Computed values

1. Hf2Al3C4 [P63/mmc]: DFT-r2SCAN E_above_hull 0.0 meV/atom, cohesive energy of the solid 6.61 eV/atom, N(EF) 0.09 per eV per atom, unenhanced Sommerfeld coefficient γ 1.98 mJ/(mol K²), ρ 7.65 g/cm^3, E_form (SOC) -0.617 eV/atom
2. orthorhombic Al6Ga2Cu [Immm]: DFT-r2SCAN E_above_hull 43 meV/atom, cohesive energy of the solid 3.49 eV/atom, N(EF) 0.26 per eV per atom, unenhanced Sommerfeld coefficient γ 5.49 mJ/(mol K²), ρ 3.82 g/cm^3
3. tetragonal Al4AuCu3La2 [P-4m2]: DFT-r2SCAN E_above_hull 48 meV/atom, cohesive energy of the solid 4.24 eV/atom, N(EF) 0.64 per eV per atom, unenhanced Sommerfeld coefficient γ 15.1 mJ/(mol K²), ρ 6.69 g/cm^3, E_form (SOC) -0.517 eV/atom
4. trigonal AlMn8Ta3 [P3m1]: DFT-r2SCAN E_above_hull 27 meV/atom, cohesive energy of the solid 4.54 eV/atom, N(EF) 0.57 per eV per atom, unenhanced Sommerfeld coefficient γ 16.1 mJ/(mol K²), ρ 10.2 g/cm^3, E_form (SOC) -0.105 eV/atom
5. monoclinic Al7Ag4 [C2/m]: DFT-r2SCAN E_above_hull 17 meV/atom, cohesive energy of the solid 3.34 eV/atom, N(EF) 0.30 per eV per atom, unenhanced Sommerfeld coefficient γ 7.8 mJ/(mol K²), ρ 5.74 g/cm^3
6. orthorhombic Co2TiB4 [Immm]: DFT-r2SCAN E_above_hull 60 meV/atom, cohesive energy of the solid 6.14 eV/atom, N(EF) 0.35 per eV per atom, unenhanced Sommerfeld coefficient γ 5.81 mJ/(mol K²), ρ 6.18 g/cm^3
7. orthorhombic AuAg5Pd6 [Cmmm]: DFT-r2SCAN E_above_hull 15 meV/atom, cohesive energy of the solid 3.60 eV/atom, N(EF) 0.39 per eV per atom, unenhanced Sommerfeld coefficient γ 11.0 mJ/(mol K²), ρ 11.87 g/cm^3, E_form (SOC) -0.072 eV/atom
8. tetragonal Rh9CrNb2 [P4/mmm]: DFT-r2SCAN E_above_hull 24 meV/atom, cohesive energy of the solid 5.86 eV/atom, N(EF) 0.69 per eV per atom, unenhanced Sommerfeld coefficient γ 19.4 mJ/(mol K²), ρ 11.37 g/cm^3
9. orthorhombic W2VNbS8 [Pmm2]: r2SCAN+rVV10 E_above_hull 43 meV/atom, cohesive energy of the solid 5.43 eV/atom, N(EF) 0.28 per eV per atom, unenhanced Sommerfeld coefficient γ 8.0 mJ/(mol K²), ρ 5.80 g/cm^3, E_form (SOC) -0.990 eV/atom
10. orthorhombic CuPd5Y2 [Pbam]: DFT-r2SCAN E_above_hull 0.0 meV/atom, cohesive energy of the solid 4.89 eV/atom, N(EF) 0.17 per eV per atom, unenhanced Sommerfeld coefficient γ 3.28 mJ/(mol K²), ρ 9.53 g/cm^3
11. orthorhombic RhYSb [Pnma]: DFT-r2SCAN E_above_hull 0.0 meV/atom, cohesive energy of the solid 5.15 eV/atom, N(EF) 0.45 per eV per atom, unenhanced Sommerfeld coefficient γ 3.21 mJ/(mol K²), ρ 8.19 g/cm^3, E_form (SOC) -1.113 eV/atom
12. rhombohedral Ti3RhTe6 [R-3]: DFT-r2SCAN E_above_hull 37 meV/atom, cohesive energy of the solid 4.06 eV/atom, N(EF) 0.55 per eV per atom, unenhanced Sommerfeld coefficient γ 12.9 mJ/(mol K²), ρ 6.87 g/cm^3, E_form (SOC) -0.744 eV/atom